Crystal, Symmetry, System, Functional, Remark, Result, expt.
PtTe5, P2/m, -, r2SCAN+rVV10, -, N(EF) 0.27 per eV per atom, -
amorphous Fe0.55Co0.24Ta0.05B0.16, -, -, r2SCAN, a learned potential made the glass; this method failed its lab check, lattice thermal conductivity at 300 K 0.80 W/mK, -
SrLa2SnN, P4/mmm, -, r2SCAN+rVV10, -, reflectivity at 450 nm 45 %; reflectivity at 550 nm 38 %; reflectivity at 633 nm 37 %; reflectivity at 650 nm 37 %, -
K2Hg2CdTe4, C2/m, -, r2SCAN+rVV10, -, calculated E_gap 0.66 eV, -
Sr3MoO6, P1, -, r2SCAN shifted to the HSE06 gap, -, refractive index at 589 nm in a direction 53° from the b axis 2.15; n(589 nm) at 25° from the a axis 2.17; RI at 589 nm (23° from the c axis) 2.17, -
amorphous Al0.63Y0.37O1.5, -, -, r2SCAN+rVV10, a learned potential made the glass, volumetric mass density 4.012 g/cc; elastic modulus (E) 129.119 GPa; average cation coordination 5.133; average bond distance 2.020 Å; energy of formation ΔEf -3.475 eV atom⁻¹, -
V3B4 (010), Immm, slab thickness = 6.0 Å, PBEsol, -, surface formation energy 4.48 J m-2, -
hydrogen fluoride, Cmcm, -, r2SCAN+rVV10, -, hull distance 46 meV atom⁻¹; cohesive energy of the solid 3.24 eV atom⁻¹; ρ_calc 2.00 g/cc, "density 1.663 g/cm³ (orthorhombic, 148 K)"
C2H4N6O2, C2/c, -, r2SCAN+rVV10 shifted to the HSE06 gap, -, static refractive index n(0) 1.88; high-frequency dielectric constant ε∞ 3.52; refractive index at 589 nm 2.02; double refraction at long wavelengths 0.318; Δn at 589 nm 0.426; Abbe number 5.1, -
AuSb2As, Cm, -, r2SCAN, -, N(EF) 0.34 per eV per atom, -
Zr5AgSn3, P63/mcm, "(0001) surface, ending in Zr3Sn3 over Zr2Ag and, on the other side, ending in Zr2Ag over Zr3Sn3", r2SCAN, -, average surface formation energy 1.54 J m-2; average tensile surface stress (τ11 + τ22)/2 1.5 N/m, -
ZrHf2Se6, P-31m, -, rMS-RPBEl, -, reciprocal of the direction-averaged inverse hole effective mass 0.547 m_0, -